BaSi7N10 in Pc, antisite Si on the N sublattice, site 2a at 0.22 0.16 0.34 by r2SCAN with HSE06 band edges (remark: further charges may be stable) → zero-phonon energy for hole capture at a centre of charge -1 3.14 eV, relaxation energy for hole capture in charge state -1 0.62 eV, mean phonon energy ħω for hole capture at q = -1 79 meV, lower limit of the Huang-Rhys parameter for hole capture at q = -1 7.8, classical barrier height Eb for nonradiative h⁺ capture at q = -1 2.58 eV, Eem (radiative h⁺ capture, initial charge -1) 2.53 eV